Simulation summary

At the PBEsol level, IrRhAl2 (space group Fm-3m) shows a unit cell volume (16 atoms) of 212.0 Å³. According to HISS, γ′-Co3Nb has a unit cell volume of 45.29 Å³, a number of atoms in the cell of 4 and a volume per atom of 11.32 Å³. At the PET-MAD-S 1.6 (machine-learned potential) level, SnGe3 (space group P63mc) shows a unit cell volume of 209.1 Å³ and a number of atoms in the cell of 8. According to r2SCAN+rVV10, YSb4Te7 (space group #164) has a unit cell volume (Z = 1) of 394.0 Å³ and a volume per atom of 32.83 Å³. At the r2SCAN+U+rVV10 level, PdNiCs2Cl6 (space group #123) shows a unit cell volume of 243.9 Å³ and a number of atoms in the cell of 10. According to r2SCAN, KY2Au4 (space group I4/mmm) has a unit cell volume (Z = 2) of 342.6 Å³. At the HSE06 level, Al4NiCe (space group #63) shows a unit cell volume (24 atoms) of 412.9 Å³. At the MACE-MPA-0 (machine-learned potential) level, TiFe2Cd (space group P4/mmm) shows a unit cell volume (4 atoms) of 57.63 Å³. At the r2SCAN level, Bi3Rh2Ca3 (space group #63) shows a unit cell volume (32 atoms) of 817.0 Å³. According to LDA, rock-salt aluminum nitride has a unit cell volume of 64.96 Å³ and a number of formula units Z of 4. At the r2SCAN+rVV10 level, CdSnSb2 (space group P-4m2) shows a unit cell volume of 137.7 Å³ and a number of atoms in the cell of 4. According to r2SCAN, Sr5Rh16O32 (space group P1) has a unit cell volume (Z = 1) of 616.4 Å³. According to r2SCAN, PdRhV6 (space group #200) has a unit cell volume (Z = 1) of 108.0 Å³. At the rVV10 level, MgCs2Ge3Se8 (space group #19) shows a unit cell volume (Z = 4) of 1756 Å³. At the r2SCAN level, K3Na(SeS)(CO3) (space group P3) shows a unit cell volume (Z = 1) of 222.5 Å³. According to r2SCAN+rVV10, SnAs2Te4 (space group #166) has a unit cell volume (hexagonal axes, Z = 3) of 610.9 Å³. According to r2SCAN, V4Tm3TlO16 (space group #115) has a unit cell volume of 308.6 Å³, a number of formula units Z of 1 and a volume per atom of 12.86 Å³. At the r2SCAN+rVV10 level, CuBa2Sb3 (space group #69) shows a unit cell volume (Z = 8) of 1568 Å³. According to r2SCAN, CuCaP (space group #194) has a unit cell volume of 110.3 Å³, a number of atoms in the cell of 6 and a volume per atom of 18.38 Å³. At the PET-OMAD-S+D3(BJ) (machine-learned potential) level, SiBiTe3 (space group #162) shows a unit cell volume of 296.7 Å³ and a number of atoms in the cell of 10. According to PET-OMAD-S (machine-learned potential), Si8C2Sn3Ge3 (space group #5) has a unit cell volume of 626.9 Å³ and a number of formula units Z of 2. At the r2SCAN+rVV10 level, AlScAs2 (space group #123) shows a unit cell volume (Z = 1) of 78.27 Å³. At the r2SCAN+rVV10 level, Sc2Au3P4 (space group P1) shows a unit cell volume (72 atoms) of 1383 Å³. At the SevenNet-l3i5 (machine-learned potential) level, ZnIr3 (space group #123) shows a unit cell volume (4 atoms) of 58.21 Å³. According to r2SCAN, K4OsO4 (space group I4/m) has a unit cell volume of 326.0 Å³ and a number of formula units Z of 2. At the PET-OMat-S (machine-learned potential) level, Y3GeTe2 (space group #71) shows a unit cell volume (12 atoms) of 339.3 Å³ and a volume per atom of 28.27 Å³. According to r2SCAN, Pb2K (space group #227) (remark: doubtful) has a unit cell volume of 855.9 Å³ and a number of formula units Z of 8. At the r2SCAN level, AuPd14Te (space group #38) shows a unit cell volume of 497.0 Å³ and a number of atoms in the cell of 32. At the Tersoff (force field) level, SiGe (space group Iba2) shows a unit cell volume of 313.5 Å³ and a number of formula units Z of 8. At the HSE06 level, NiPt2Co3 (space group #156) shows a unit cell volume of 79.96 Å³ and a number of formula units Z of 1. At the r2SCAN+rVV10 level, K4Si(P2S6)2 (space group C2/c) shows a unit cell volume (Z = 4) of 2118 Å³. According to PET-MAD-S 1.6+D3(BJ) (machine-learned potential), PbCsSb (space group #36) has a unit cell volume (Z = 4) of 512.1 Å³.